Within r2SCAN+U, NaCoPO₄ (P2₁/c) is found to have a largest spin moment within a sphere of 2.52 μB and a best other order less best altermagnet of -1.5 meV per magnetic atom.